{"formula": "PaBrCl4", "sg": "Pnnm, No. 58", "xc": "r²SCAN+rVV10", "mean Bader basin volume (Pa) [Å³]": 18.3, "mean Bader basin volume (Br) [Å³]": 38.9, "mean Bader basin volume (Cl) [Å³]": 33.6}